Computed values

compound  space group  case  functional  calculated largest eigenvalue gap in the neighborhood of the Fermi level [eV]  calculated energy gap between occupied and unoccupied states [eV]
Mg2TiSiN4  Pmn21  As_N defect (site 1 of 3), 1 out of 16  DD-RSH-CAM  2.956  2.956